DFT results

- BaAl$_2$S$_4$ in Cccm: r2SCAN meta-GGA Debye velocity v$_D$ 2.90 km/s, fastest elastic wave speed in any crystal direction 6.04 km/s, slowest speed of sound in any crystal direction 2.22 km/s, polycrystalline acoustic impedance 13.7 MRayl, Cahill–Watson–Pohl κ$_L$,min at T = 300 K 0.60 W/m-K
- Al$_2$UO$_6$ in P$\bar{3}$1m: r2SCAN meta-GGA Debye velocity v$_D$ 4.39 km/s, fastest elastic wave speed in any crystal direction 7.90 km/s, slowest speed of sound in any crystal direction 3.48 km/s, polycrystalline acoustic impedance 50.4 MRayl, Cahill–Watson–Pohl κ$_L$,min at T = 300 K 1.38 W/m-K
- Zr3Be5Zn in P-62m: DFT (PBEsol) (remark: metallic, and in good metals electrons carry most of the heat) Debye velocity v$_D$ 4.65 km/s, fastest elastic wave speed in any crystal direction 7.18 km/s, slowest speed of sound in any crystal direction 3.64 km/s, polycrystalline acoustic impedance 35.4 MRayl, Cahill–Watson–Pohl κ$_L$,min at T = 300 K 1.21 W/m-K
- CaCd$_2$Sb$_2$ in P$\bar{3}$m1: r2SCAN+rVV10 Debye velocity v$_D$ 2.19 km/s, fastest elastic wave speed in any crystal direction 3.86 km/s, slowest speed of sound in any crystal direction 1.73 km/s, polycrystalline acoustic impedance 21.5 MRayl, Cahill–Watson–Pohl κ$_L$,min at T = 300 K 0.44 W/m-K
- RhF$_3$ in R$\bar{3}$c: r2SCAN meta-GGA Debye velocity v$_D$ 2.78 km/s, fastest elastic wave speed in any crystal direction 5.73 km/s, slowest speed of sound in any crystal direction 1.93 km/s, polycrystalline acoustic impedance 26.2 MRayl, Cahill–Watson–Pohl κ$_L$,min at T = 300 K 0.96 W/m-K